| formula | space group | system | method | result |
|---|---|---|---|---|
| GaCa₂ | #62 | - | r2SCAN | C_abs/V of a small sphere in water (400–700 nm) 27 μm²/μm³; C_abs/V of a small sphere in water (700–1350 nm) 6.3 μm²/μm³ |
| Hg₂CuTlF₈ | #2 | - | r2SCAN | total magnetic moment per atom 0.00 μB/atom |
| Co₂MoGe₃ | #26 | - | r2SCAN | density of states at the Fermi level 0.40 per eV per atom |
| YInI4 | C2/m | - | r2SCAN+rVV10 | layer exfoliation energy 10.8 meV Å⁻²; energy cost per atom of exfoliating a layer 67 meV per atom; monolayer ionization potential 5.44 eV |
| ScPd₂O₄ | #88 | - | r2SCAN | free-carrier plasma frequency 3.09 eV; RMS Fermi velocity 5.23 ×10⁵ m/s; bulk resistivity × electron mean free path 26.9 ×10⁻¹⁶ Ω m²; ħω_p,min 0.35 eV; highest plasma frequency ωp in any direction 3.78 eV; resistivity scaling figure of merit ρλ for the best axis 18.0 ×10⁻¹⁶ Ω m² |
| NiPSe₃ (nickel phosphorus triselenide) | #12 | - | r2SCAN+rVV10 | layer exfoliation energy 18.1 meV Å⁻²; exfoliation energy excluding the vdW contribution 3.38 meV Å⁻² |
| MgY₂La₅ | #42 | - | r2SCAN | Y–Mg nearest-neighbor distance 3.40 Å; La–La nearest-neighbor distance 3.41 Å |
| Al₂PdNi₃Hf₂ | #115 | - | r2SCAN | total DOS at the Fermi energy calculated with SOC 0.64 per eV per atom |
| BaCa2MgSnSiO8 | P3 | - | HSE06+BSE | binding energy of the lowest zero-momentum exciton 0.851 eV; first bright exciton energy EX 4.176 eV; index of refraction n at a wavelength of 589 nm accounting for electron-hole attraction 1.951 |
| Sn₂InNa | #19 | - | r2SCAN | mean atomic volume 30.0 Å^3/atom |
| PbFe | #191 | spins parallel | optPBE-vdW | total magnetic moment per atom 1.18 μB/atom |
| CdSb₂O₆ | #162 | - | r2SCAN | high-frequency dielectric constant 3.83; ε0 − ε∞ 6.27; refraction index 1.96; birefringence Δn 0.152; sub-gap reflectivity R 0.105; clamped-ion polarisability 13.4 Å³ per formula unit |